Computed values

crystal; space group; functional; result
CoRh2Se4 (cobalt rhodium selenide); No. 227; DFT-r2SCAN; "unit cell volume 1101 Å³; number of atoms in the cell 56"
Al3VO6 (aluminum vanadium oxide); No. 146; r²SCAN+U; "unit cell volume (hexagonal axes) 267.9 Å³; number of atoms in the cell 30"
Li2BaAs2 (lithium barium arsenide); No. 139; HSEsol; "volume of the unit cell (Z = 2) 213.0 Å³; volume per atom 21.30 Å³"
HgAt2; No. 137; rVV10; "volume of the conventional unit cell (6 atoms) 264.5 Å³; volume per atom 44.09 Å³"
intermetallic TaRh2Al5; No. 139; MS-PBEl; "conventional cell volume 236.3 Å³; number of formula units Z 2"
La2RuInO6 (lanthanum ruthenium indium oxide); No. 87; DFT-PBEsol; "volume of the conventional unit cell 258.8 Å³; number of atoms in the cell 20"
MgCaZn3Te5 (magnesium calcium zinc telluride); No. 44; DFT-PBEsol; unit cell volume (20 atoms) 631.2 Å³
Cd2ZnO3 (cadmium zinc oxide); No. 44; DFT-r2SCAN; volume of the conventional unit cell (Z = 2) 175.4 Å³
AgCuZnSiTe3Se; No. 1; DFT (LDA); "cell volume 205.2 Å³; number of formula units Z 1"
PtF6 (platinum fluoride); No. 148; DFT-r2SCAN; "unit cell volume (hexagonal axes, Z = 3) 284.6 Å³; volume per atom 13.55 Å³"
ZnIn2SiP4; I-42m; r²SCAN+rVV10; conventional cell volume (16 atoms) 351.5 Å³
ordered Fe5Sn0.5Ge0.5; No. 12; SevenNet-l3i5 (machine-learned potential); "conventional cell volume 299.2 Å³; number of atoms in the cell 24"
cubic perovskite PbTiO3; -; DFT-PBEsol; "volume of the conventional unit cell 60.22 Å³; number of atoms in the cell 5"
VN (vanadium nitride); No. 194; DFT-r2SCAN; "unit cell volume 67.68 Å³; number of formula units Z 4; volume per atom 8.460 Å³"
Be3ZnS2Te2; No. 156; SevenNet-0 (machine-learned potential); "volume of the unit cell 160.5 Å³; number of atoms in the cell 8"
YScGe; I4/mmm; DFT (LDA); unit-cell volume (Z = 4) 260.2 Å³
Nb2InC; R-3m; MACE-MPA-0 (machine-learned potential); "unit cell volume (hexagonal axes) 197.0 Å³; number of formula units Z 3"
Ag2NiSn; Pm; DFT-PBE; "volume of the unit cell 139.7 Å³; number of formula units Z 2; volume per atom 17.46 Å³"
ScAlPAs; Cc; PET-OMat-S (machine-learned potential); "unit-cell volume 396.1 Å³; number of atoms in the cell 16"
Mg5Tl; Cm; DFT-r2SCAN; conventional cell volume (Z = 6) 838.8 Å³
In7Si2 (indium silicide); No. 164; DFT-r2SCAN; "cell volume 1855 Å³; number of atoms in the cell 72"
CsGaCdCl6 (cesium gallium cadmium chloride); No. 149; DFT-PBEsol; unit cell volume (Z = 1) 281.1 Å³
CsRbThBr6 (cesium rubidium thorium bromide); No. 82; r²SCAN+rVV10; cell volume (Z = 2) 676.6 Å³
BaSrTi2O6 (barium strontium titanium oxide); No. 38; DFT-PBE; "unit-cell volume 258.7 Å³; number of atoms in the cell 20"
intermetallic Zr8Ru3Zn; No. 123; DFT-r2SCAN; "conventional cell volume 232.9 Å³; number of atoms in the cell 12; volume per atom 19.41 Å³"
CuV6O15; P1; r²SCAN+U; unit cell volume (44 atoms) 524.0 Å³
Sn2HfSiO8; No. 65; PET-OMAD-S (machine-learned potential); "cell volume V (24 atoms) 265.1 Å³; volume per atom 11.05 Å³"
intermetallic Ca2Cu17; No. 166; DFT-r2SCAN; "conventional cell volume (hexagonal axes, Z = 3) 770.6 Å³; volume per atom 13.52 Å³"
ReSSe; No. 186; DFT (LDA); volume of the unit cell (Z = 2) 104.7 Å³
Tl2PbO2; R-3m; DFT-PBEsol; conventional cell volume (hexagonal axes, 15 atoms) 308.0 Å³
Li2BeF4 (lithium beryllium fluoride); No. 227; DFT-HSE06; "unit cell volume 467.6 Å³; number of formula units Z 8"
NaSnSb (sodium tin antimonide); No. 186; RPBE; "conventional cell volume (Z = 2) 206.9 Å³; volume per atom 34.48 Å³"